Crystal & Symmetry & Functional & Largest local moment [μB] & Magnetic polarization J [T] & Magnetic energy difference ΔE = E_other − E_FM (lowest-energy other order) [meV per magnetic atom] \\
\hline
PbTcO3 & R-3c, rhombohedral & r2SCAN & 1.53 & 0.00 & -315.4 \\